DFT results

| compound | space group | functional | remark | total magnetization per formula unit [μB] |
|---|---|---|---|---|
| GdBi<sub>11</sub>O<sub>12</sub>(CO<sub>3</sub>)(SO<sub>3</sub>)<sub>5</sub> | No. 1 | DFT (r2SCAN) | the magnetic order is undecided | 7.00 |
| Ti<sub>3</sub>Zn<sub>2</sub>Cd | No. 65 | SOGGA | another spin order may be lower | 1.29 |
| Cu<sub>3</sub>Zn<sub>4</sub>S<sub>6</sub> | No. 156 | DFT (r2SCAN) | - | 0.00 |
| Al<sub>2</sub>CuInO<sub>5</sub> | No. 156 | rev-vdW-DF2 | - | 0.11 |
| mercury(II) iodate (Hg(IO<sub>3</sub>)<sub>2</sub>) | No. 147 | r2SCAN+rVV10 | - | 0.00 |
| BaSr<sub>4</sub>Zn | No. 123 | DFT (r2SCAN) | - | 0.09 |
| Fe6Co2NiSi3 | Imm2 | hybrid DFT (HSE06) | another spin order may be lower | 18.00 |
| C15 ZrV<sub>2</sub> | No. 227 | SCAN | - | 0.83 |
| BaSr<sub>2</sub>SnS<sub>4</sub> | No. 123 | DFT (r2SCAN) | - | 0.00 |
| MnRhAl<sub>2</sub> | No. 139 | DFT (r2SCAN) | - | 0.00 |
| Mn<sub>3</sub>Sn | No. 194 | PBEsol+SOC | other calculations of this phase find no net moment | 5.00 |
| Co5PtNi2 | I4/mmm | DFT (r2SCAN) | another spin order may be lower | 11.35 |
| KSc(CO<sub>3</sub>)<sub>2</sub> | No. 122 | DFT (r2SCAN) | - | 0.00 |
| V<sub>5</sub>CrFe<sub>2</sub> | No. 139 | DFT (r2SCAN) | - | 1.30 |
| tetragonal K2MnWO5 | P4mm, #99 | r2SCAN+U | - | 0.00 |
| SmRuGe | No. 129 | DFT (r2SCAN) | 4f moments left out | 0.00 |